Computed values

compound, space group, system, functional, remark, result
Ca₂PdAs₂, C2/m, -, r2SCAN, -, volume-specific absorption cross-section σ_abs/V of a small sphere in H₂O (400–700 nm) 12 μm²/μm³; volume-specific absorption cross-section σ_abs/V of a small sphere in H₂O (700–1350 nm) 3.5 μm²/μm³
La₆IrO₁₂, R3̄, -, HSE06, -, optical dielectric constant 4.61; index of refraction (n) 2.15; birefringence magnitude 0.079; below-bandgap Fresnel reflectance 0.133; electronic polarizability 39.7 Å³ per formula unit
NaTiCl₂F₂, C2/c, -, r2SCAN+U, -, V/N 19.7 A^3/atom
C₁₆H₁₂CoO₆, P2₁/c, -, r2SCAN+rVV10, -, electron band mass 2.30 m_0
CrP₂O₇, P2₁/c, -, r2SCAN+U, -, electron band mass 6.80 m_0
Mg₂Ir₃Si, R3̄m, -, r2SCAN, -, nearest-neighbour bond length d(Ir–Si) 2.43 Å; Mg–Mg nearest-neighbor distance 2.80 Å
LiPaPN, P4/nmm, -, r2SCAN shifted to the HSE06 gap+SOC, -, theoretical absorption edge offset above E_g 0.23 eV; direct absorption edge (α = 10 μm⁻¹) 1.62 eV; direct-transition absorption coefficient α(589 nm) 34 per μm; ideal solar cell efficiency for a 0.5 μm thick absorber with direct absorption only 10.8 %
YPtAgAu, F4̄3m, -, r2SCAN, -, unscreened Drude plasma frequency ħω_p 5.89 eV; first (lowest) plasmon energy 11.65 eV; threshold photon energy ħω_ib for interband absorption 0.31 eV; plasmonic quality factor −ε_1/ε_2 at 633 nm 1.7; solar absorptance of an opaque sample 30 %; luminous transmittance of a 10 nm thick film 48 %
W₄CrFePtCu, P1̄, -, r2SCAN, the magnetic order is undecided, largest local moment 3.13 μB; μ_0M 0.00 T; magnitude of the spin polarisation of the Fermi-level density of states 0.00 %; magnetic energy difference ΔE = E_other − E_FM (lowest-energy other order) -112 meV per magnetic atom
Cu₂GeSb₂S₆, P4̄2m, -, optB86b-vdW, -, E_form -0.24 eV per atom
Mg₄CoNiO₆, C2/m, -, HSE06, -, mass per unit volume 4.626 g cm⁻³; mean nearest-neighbour distance 2.093 Å; a-axis lattice constant 15.40 Å; unit-cell edge length b 2.978 Å; c 5.162 Å; angle between the a and c axes of the conventional cell 109.5 degrees
Sr₂YAlAg₂Se₆, Cm, -, AM05, -, theoretical bandgap 0.68 eV
β-W(110)/c-BN(110) interface, -, -, r2SCAN+rVV10, -, shortest film–substrate distance 2.08 Å; potential step due to the interface dipole -0.48 eV
Al₂CTe, Pna2₁, "(110) face, another cut of the same face", r2SCAN, may be polar, E_surf 0.94 J m⁻²
CsNa₅Se₃, Cmcm, -, r2SCAN+rVV10, -, nearest-neighbour bond length d(Na–Se) 2.83 Å; nearest-neighbour bond length d(Cs–Se) 3.73 Å
Sc₃RhIr₂Sn₃, P6̄2m, -, r2SCAN, -, electronic DOS at the Fermi energy 0.44 per eV per atom
antiperovskite Ti₃AlN(100)/cubic barium stannate (100) interface, -, -, r2SCAN+rVV10, this method failed a lab check: work of separation, separation work 3.22 J m⁻²
FrK₂NbO₄, I4̄2m, "(100) face, slab thickness = 16.2 Å", LDA, -, surface ionization energy 5.54 eV
LaScMg2Ag4, R-3m, -, r2SCAN, -, electric field gradient V_zz at La -2.87 ×10²¹ V/m²; quadrupole asymmetry parameter for lanthanum 0.00; La quadrupolar coupling constant C_Q (absolute value) 14.3 MHz; highest ν_NQR(La) 3.07 MHz; electric field gradient V_zz at Sc -0.58 ×10²¹ V/m²; quadrupole asymmetry parameter for scandium 0.00
TiIrCoIn, F-43m, -, SevenNet-l3i5 (machine-learned potential), -, polycrystalline longitudinal elastic wave velocity v_l 3.976 km/s; polycrystalline shear wave velocity 0.699 km/s; Debye temperature Θ_D from the average sound velocity 95.92 K
BaMgIn₂Ge, Imm2, -, r2SCAN, -, elastic stiffness constant C44 22.6 GPa; elastic stiffness constant C55 31.6 GPa; elastic stiffness constant C66 25.2 GPa
Ba₂ZnH₆, Fm3̄m, -, r2SCAN, -, conduction-band density-of-states effective mass 0.39 m_0; effective density of states for electrons at T = 300 K 6.2e+18 per cm³; splitting between the lowest and second-lowest conduction bands 3.14 eV; effective mass of holes 0.50 m_0; m_h* (DOS) 0.99 m_0; valence band effective density of states N_v at 300 K 2.5e+19 per cm³
KNpO2(NO3)3, C2/c, -, r2SCAN+U, -, μ_0M 0.051 T
Ba₂SmNbO₆, Fm3̄m, "(100) face, terminated by O over 2 Ba, from the bulk band edges", r2SCAN, 4f levels left out, surface ionization energy 4.46 eV
Cu₃O₃F, P1̄, -, r2SCAN, -, elastic stiffness constant C24 -6.2 GPa; elastic stiffness constant C25 -2.2 GPa; elastic stiffness constant C26 27.7 GPa; elastic stiffness constant C34 -14.2 GPa; elastic stiffness constant C35 11.5 GPa; elastic stiffness constant C36 4.2 GPa
ordered Ta₀.₂₅Nb₀.₇₅, P2/m, at the lattice parameters of TaMo₃, MS-PBEl, -, DOS near E_F (about ±0.2 eV) 1.306 states/eV per atom
CaAg₂O₄, I4₁/a, -, HSE06, -, theoretical bandgap 2.48 eV
cubic magnesium aluminate (100)/hexagonal tungsten mononitride (101̄2) interface, -, -, r2SCAN+rVV10, an idealized interface; this method failed its lab check, inverse areal capacitance of the interface with ions held fixed 0.7 m²/F; extra SiO₂-equivalent thickness with electronic screening only 0.3 Å
ZnGa2ON2, Cmc21, -, HSE06, -, E_form -0.87 eV per atom
cubic rubidium chloride (110)/rhombohedral alumina(011̄2) interface, -, -, r2SCAN+rVV10, -, separation work 0.534 J m⁻²; shortest film–substrate distance 2.38 Å; potential step due to the interface dipole -1.26 eV
tetragonal YC₂, I4/mmm, -, r2SCAN, without LO-TO splitting, maximum zone-center phonon frequency (no LO-TO splitting) 1678 cm-1
Zr₁₂AgAl₃, P4/mmm, -, r2SCAN, "metallic, and in good metals electrons carry most of the heat", "B/G 2.09; compressional wave velocity 5.13 km/s; transverse acoustic velocity 2.77 km/s; mean sound speed 3.09 km/s; Debye temperature 333 K; κ_ph,min 0.78 W m⁻¹ K⁻¹"